{"compound": "MgPdAgZn", "space_group": "F-43m", "method": "r²SCAN", "DOS(EF) [per eV per atom]": 0.30}